Computed values

Formula & Symmetry & Case & Functional & Result \\
\hline
Zn7Ca2 & R-3m, rhombohedral & (10-10) slab & r2SCAN & specific surface energy 0.97 J/m2 \\
CuPdP2O7 & C2/c & - & r2SCAN & net magnetic moment μ 0.09 μB/atom \\